DFT results

According to r²SCAN with HSE06 band edges, Tb on SiGe(110) (remark: 4f levels left out) has a Schottky barrier height for electrons of 0.55 eV and a Schottky barrier height for holes of 0.49 eV.

At the r²SCAN+rVV10 level, Y4AuTeSe2 (P2/m) shows a C46 of 22.1 GPa.

According to HSE06, S on C's site next to Ti on Si's site in 4H-SiC (P63mc) has a double donor level (+1/+2) above E_v of 1.87 eV, a double donor level (+1/+2) below E_c of 1.27 eV, a donor level (0/+1) above E_v of 2.68 eV and a donor level (0/+1) below E_c of 0.46 eV.

At the r²SCAN + spin-orbit coupling level, NaLi2SbBr6 (R3) shows a spin-splitting energy ΔE (VB) of 81 meV, a conduction-band spin splitting of 42 meV and a SOC-induced spin-splitting parameter α (conduction band) of 0.21 eV Å.